Simulation summary

beta-Mg₂V₂O₇; DFT-HSE06; unit cell volume 267.5 Å³; number of formula units Z 2
BaPbNb₂O₆ [P4/mmm, No. 123]; WC; unit cell volume (Z = 1) 134.7 Å³
La₆Ru₂RhAu [R3, No. 146]; DFT-r2SCAN; unit cell volume (hexagonal axes) 906.3 Å³; number of formula units Z 3
α-HgS; rev-vdW-DF2; unit cell volume 146.3 Å³; number of formula units Z 3; volume per atom 24.38 Å³
Sr₂SiS₄ [P2₁, No. 4]; r2SCANh; unit cell volume 345.7 Å³; number of formula units Z 2; volume per atom 24.69 Å³
Ba₃SeTe₂ [Immm, No. 71]; DFT-r2SCAN; unit cell volume (Z = 2) 498.8 Å³; volume per atom 41.56 Å³
YNbN₂ [P6₃/mmc, No. 194]; DFT-HSE06; unit cell volume (Z = 2) 95.76 Å³; volume per atom 11.97 Å³
Sn₂TiS₃Se₃ [P3m1, No. 156]; DFT (LDA); unit cell volume (9 atoms) 196.0 Å³
CaPS₃ [C2/m, No. 12]; rev-vdW-DF2; unit cell volume 480.7 Å³; number of formula units Z 4
Sc₂TeS [R3m, No. 160]; DFT-r2SCAN; unit cell volume (hexagonal axes) 253.4 Å³; number of formula units Z 3
Pu2SeS [P4/mmm]; MACE-MPA-0 (machine-learned potential); unit cell volume (4 atoms) 94.66 Å³
LiFeBr₂I₂ [C2, No. 5]; DFT-PBEsol; unit cell volume 403.0 Å³; number of formula units Z 2